Calculated properties

crystal, space group, theory, result
RuSi2, Fm-3m, MACE-MPA-0 (machine-learned potential), volume of the conventional unit cell 183.3 Å³; number of atoms in the cell 12; volume per atom 15.28 Å³
Heusler ZrCu2In, -, LDA, cell volume V (Z = 4) 246.3 Å³
VSiP, P4/nmm, SevenNet-l3i5 (machine-learned potential), conventional cell volume 82.26 Å³; number of atoms in the cell 6; volume per atom 13.71 Å³
Ti5MoSi2, P-4m2, r²SCAN+SOC, unit cell volume (8 atoms) 121.5 Å³; volume per atom 15.19 Å³
NbSbS, Immm, BEEF-vdW, unit cell volume (Z = 4) 249.2 Å³
Ba2SmPaO6, Fm-3m, PBEsol, volume of the unit cell (Z = 4) 687.1 Å³; volume per atom 17.18 Å³
CdZn3Se3Te, Cm, HSE06, unit-cell volume 416.1 Å³; number of formula units Z 2
GeSe2, I41/a, HSE06+D3, unit-cell volume 1310 Å³; number of atoms in the cell 48; volume per atom 27.30 Å³
CsBC2F8, P2_1/m, PET-MAD-S 1.6 (machine-learned potential), volume of the unit cell 358.3 Å³; number of atoms in the cell 24; volume per atom 14.93 Å³
Sb2As2OSe2S3, P2_1, r²SCAN+D4, volume of the conventional unit cell (20 atoms) 492.0 Å³
Ti4AgAl5, P4/mmm, AM05, unit cell volume 158.0 Å³; number of atoms in the cell 10
K2LiCrI6, P-3m1, r²SCAN+rVV10, unit cell volume (10 atoms) 369.5 Å³
protactinium(V) chloride, C2/c, r²SCAN+rVV10, volume of the unit cell 717.1 Å³; number of atoms in the cell 24
InGaSb2, P3m1, PBE, volume of the unit cell 133.0 Å³; number of formula units Z 1
B5PAs2Sb2, I-4m2, PBEsol, cell volume (Z = 2) 296.0 Å³
Rb2NaGaI4, P2/m, r²SCAN+SOC, unit cell volume 339.4 Å³; number of atoms in the cell 8